DFT results

We ran r²SCAN on ordered Li₂BaFeAlAs₂.₇₅P₀.₂₅ (Cmm2) and found that its ρ_calc is 4.57 g/cc, its E_hull (compound itself excluded from the hull) is 12 meV atom⁻¹, its cohesive energy is 3.62 eV per atom and its Fermi-level density of states is 0.02 per eV per atom. We ran PET-OMat-S (machine-learned potential) on As4 Ga4 Hg1 S1 (R3m) (-1.2% (101̄0) biaxial strain) and found that its E_strain is 2.623 meV atom⁻¹ and its half-trace of the in-plane stress tensor (compression negative) is -1.461 GPa. When the SrZrO₃ (100) [Pm3̄m]/BaSrTi₂O₆ (110) [I4mm] [perovskite (100)] interface is calculated with r2SCAN+rVV10 with HSE06 band edges, the ΔE_v (film relative to the substrate) is -0.140 eV and the ΔE_c (film relative to the substrate) is 1.40 eV. When La₄Bi₂Te₃ (lanthanum bismuth telluride) (P3̄m1) is calculated with r2SCAN+D4, the ρ_calc is 6.44 g/cc and the E_hull (compound itself excluded from the hull) is 123 meV atom⁻¹.